With r2SCAN+rVV10, we obtain for Bi3Sr6Sb (P21/c, no. 14) a Sb 5p PDOS per atom integrated over occupied states of 5.0 and a mean energy of the filled antimony 5p states measured from the valence band edge of -1.11 eV.

Calculations on C16H14O4S (P-1, no. 2) with r2SCAN+rVV10 yield a C 2p PDOS per atom integrated over occupied states of 2.7, a mean energy of the filled carbon 2p states measured from the valence band edge of -4.61 eV, a H 1s PDOS per atom integrated over occupied states of 0.7, a mean energy of the filled hydrogen 1s states measured from the valence band edge of -5.33 eV, an O 2p PDOS per atom integrated over occupied states of 4.6 and a mean energy of the filled oxygen 2p states measured from the valence band edge of -3.91 eV.